DFT results

NiIrF6 (R-3, No. 148)
functional: r2SCAN+U
averaged Ni self-IFC: 217 N/m
averaged Ir self-IFC: 792 N/m
averaged F self-IFC: 153 N/m

LuNbO4 (P2/c, No. 13)
functional: r2SCAN
averaged Lu self-IFC: 210 N/m
averaged Nb self-IFC: 560 N/m
averaged O self-IFC: 225 N/m